With PBE, we obtain for orthorhombic CuMgO2 (Pmn21) (remark: doubtful) a cell volume (Z = 2) of 97.34 Å³ and a volume per atom of 12.17 Å³. Calculations on β-AlF3 with PET-MAD-S 1.6 (machine-learned potential) yield a cell volume of 585.6 Å³ and a number of atoms in the cell of 48. With PBEsol, we obtain for monoclinic Hg2Mg4SeSTe4 (C2) a cell volume (24 atoms) of 737.8 Å³. Calculations on orthorhombic Zr3Sb (Cmcm) with r2SCAN+rVV10 yield a cell volume of 363.0 Å³ and a number of atoms in the cell of 16. Calculations on Sr2ZrTiO6 (I4/m) with PBEsol yield a cell volume (20 atoms) of 255.2 Å³. Calculations on monoclinic ZnBa2AsSb (P21/m) with rev-vdW-DF2 yield a cell volume of 357.0 Å³, a number of atoms in the cell of 10 and a volume per atom of 35.70 Å³. With SevenNet-0 (machine-learned potential), we obtain for AlAs a cell volume (Z = 4) of 188.0 Å³. Calculations on trigonal Ge2O6Te (P31m) with r2SCAN yield a cell volume (9 atoms) of 99.99 Å³ and a volume per atom of 11.11 Å³. With PET-OMAD-S+D3(BJ) (machine-learned potential), we obtain for Hf2ZrSSe5 (Cm) a cell volume (Z = 2) of 399.9 Å³. Calculations on hexagonal CdBaOS (P63mc) with r2SCAN+rVV10 yield a cell volume of 187.9 Å³ and a number of formula units Z of 2. With SevenNet-l3i5 (machine-learned potential), we obtain for AcAuTeO6 (P312) a cell volume (Z = 1) of 139.7 Å³. With PBEsol, we obtain for CuBi (Fm-3m) a cell volume of 168.5 Å³ and a number of formula units Z of 4.